DFT results

According to DFT-r2SCAN, CuS3ScSr [Cmcm] has a highest phonon frequency of 345 cm-1, a highest longitudinal phonon frequency at gamma of 345 cm-1, a mean phonon frequency of 192 cm-1, a Debye temperature of the mean phonon frequency of 369 K, a widest phonon gap of 0 cm-1 and a zero point energy of 35.8 meV/atom.
According to r²SCAN+U, monoclinic FeNbO4 [P2/c] has a highest phonon frequency of 822 cm-1, a mean phonon frequency of 376 cm-1, a Debye temperature of the mean phonon frequency of 721 K, a widest phonon gap of 0 cm-1, a zero point energy of 69.9 meV/atom and an isochoric specific heat at 298 K of 0.529 J/(g K).
At the r²SCAN+U level, BaF8Sn2V [P-1] shows a highest phonon frequency of 504 cm-1, a highest longitudinal phonon frequency at gamma of 504 cm-1, a mean phonon frequency of 215 cm-1, a Debye temperature of the mean phonon frequency of 412 K, a widest phonon gap of 0 cm-1 and a zero point energy of 39.9 meV/atom.
At the DFT-r2SCAN level, anti-CdI2-type OTi2 shows a highest phonon frequency of 524 cm-1, a mean phonon frequency of 311 cm-1, a Debye temperature of the mean phonon frequency of 597 K, a widest phonon gap of 31 cm-1, a zero point energy of 57.9 meV/atom and an isochoric specific heat at 298 K of 0.551 J/(g K).
At the r²SCAN+rVV10 level, C6H2NF5 [Cc] shows a highest phonon frequency of 3676 cm-1, a highest longitudinal phonon frequency at gamma of 3676 cm-1, a mean phonon frequency of 814 cm-1, a Debye temperature of the mean phonon frequency of 1561 K, a widest phonon gap of 1868 cm-1 and a zero point energy of 151.3 meV/atom.
At the DFT-r2SCAN level, CaLaNS [R3m] shows a highest phonon frequency of 470 cm-1, a highest longitudinal phonon frequency at gamma of 469 cm-1, a mean phonon frequency of 215 cm-1, a Debye temperature of the mean phonon frequency of 412 K, a widest phonon gap of 14 cm-1 and a zero point energy of 39.9 meV/atom.
According to DFT-r2SCAN, Ba3Ga2Al3 [P63/mmc] has a highest phonon frequency of 272 cm-1, a mean phonon frequency of 133 cm-1, a Debye temperature of the mean phonon frequency of 255 K, a widest phonon gap of 47 cm-1, a zero point energy of 24.8 meV/atom and an isochoric specific heat at 298 K of 0.302 J/(g K).
According to DFT-r2SCAN, BMgO3Rb [P213] has a highest phonon frequency of 1391 cm-1, a highest longitudinal phonon frequency at gamma of 1391 cm-1, a mean phonon frequency of 453 cm-1, a Debye temperature of the mean phonon frequency of 869 K, a widest phonon gap of 366 cm-1 and a zero point energy of 84.3 meV/atom.